Measured properties

W | lab-measured | Sommerfeld coefficient 1 mJ/(mol K²)